DFT results

Q: What does r2SCAN give for hexagonal Sc2NiAs2 (P6_3mc, no. 186)?
A: The K0 is 111 GPa.

Q: What does r2SCAN give for ScRuGe2 (Pbam)?
A: The n(Sc 3d) per atom summed over filled states is 1.9, the band center ε_3d − EF of occupied Sc states is -2.25 eV, the n(Ru 4d) per atom summed over filled states is 7.5, the band center ε_4d − EF of occupied Ru states is -2.68 eV, the n(Ge 4s) per atom summed over filled states is 1.4 and the band center ε_4s − EF of occupied Ge states is -9.03 eV.

Q: What does HSE06 give for orthorhombic UNbO5 (P222_1, no. 17)?
A: The calculated Eg is 3.11 eV.

Q: What does HSE06 give for the neutral titanium vacancy (VTi) in cubic Zr3TiO (Pm-3m, no. 221) (35-atom cell, from the pure elements) (remark: doubtful: it includes the strain energy of another functional's geometry)?
A: The ΔEf is 2.66 eV.

Q: What does r2SCAN+rVV10 give for monoclinic UPo3 (P2_1/m, no. 11)?
A: The magnetization M is 0.00 μB/atom.

Task: estimate the r2SCAN result for orthorhombic Sc2HfPd5 (Pbam, no. 55).
Answer: nearest-neighbour Hf–Pd distance 2.68 Å and nearest-neighbour Sc–Pd distance 2.72 Å

Task: estimate the r2SCAN result for In2GaAlO6 (Cm) (-0.5% biaxial strain in the (010) plane) (remark: doubtful).
Answer: reciprocal of the direction-averaged inverse hole effective mass 2.029 m₀

Task: estimate the PBEsol result for CoNiAgCu (Pmm2) (+1% uniaxial strain along [001]) (remark: doubtful: differences from other cells or methods may come from unequal k-meshes, smearings or other settings).
Answer: spin-orbit-induced magnetic anisotropy energy (positive for an easy axis) 0.061 meV/atom and E_MCA/V (easy axis positive) 0.790 MJ/m³

Task: estimate the r2SCAN result for trigonal MgZnS2 (P3m1, no. 156) (at 300 K).
Answer: frequency ω at which the normalized cumulative κL of 100 nm grains reaches 50% 87 1/cm and frequency ω at which the normalized cumulative κL of 100 nm grains reaches 90% 153 1/cm

Q: What does r2SCAN with HSE06 band edges give for aluminum incorporated on the zinc sublattice (AlZn) in orthorhombic BaZn2O3 (Immm, no. 71) (remark: further charges may be stable)?
A: The donor ionization energy (+/0) is 0.01 eV.

Q: What does r2SCAN give for tetragonal W3B2 (I4_1/amd, no. 141)?
A: The rigidity modulus is 196 GPa and the Young's modulus E is 495 GPa.

Task: estimate the r2SCAN + SOC result for holes in Ba3Si4 (P42/mnm) (remark: The undoped crystal's own electrons and holes change the coefficient by 10 μV/K or more up to 10¹⁹ per cm³ at 300 K, up to 10²⁰ at 600 K and up to 10²¹ at 900 K, and the second set's often at heavier doping and lower temperature too. Those values, of which some even have their sign reversed, hang on the gap, and on giving electrons and holes the same relaxation time. r2SCAN usually makes a gap too narrow. HSE06 gives these bands a gap of 0.33 eV).
Answer: Seebeck coefficient (1e+18 cm⁻³ doping, 900 K) -128 μV K⁻¹, Seebeck coefficient (1e+19 cm⁻³ doping, 900 K) -124 μV K⁻¹, Seebeck coefficient (1e+20 cm⁻³ doping, 900 K) -80 μV K⁻¹ and Seebeck coefficient (1e+21 cm⁻³ doping, 900 K) 104 μV K⁻¹